First-principles data

Task: estimate the HSE06 with spin–orbit coupling result for GaAs/Zn$_{0.9375}$Hg$_{0.0625}$Se grown on GaAs(110).
Answer: hole barrier from the first layer into the second 0.809 eV, theoretical first layer's gap 1.304 eV and theoretical second layer's gap 2.078 eV

Task: estimate the HSE06 result for Pt2Te3 (R-3c).
Answer: theoretical band gap with spin-orbit coupling 0.00 eV